First-principles data

Crystal & Symmetry & Functional & Volume of the unit cell [Å³] & Number of formula units Z \\
\hline
orthorhombic As2Ca3Sr & Immm, orthorhombic & PET-OMat-S (machine-learned potential) & 350.7 & 2 \\